First-principles data

r2SCAN run on orthorhombic BaSrCuGe2Si (Fmmm, no. 69) finished: reflectance (450 nm) = 42 %, reflectance (550 nm) = 43 %, reflectance (633 nm) = 41 %, reflectance (650 nm) = 41 %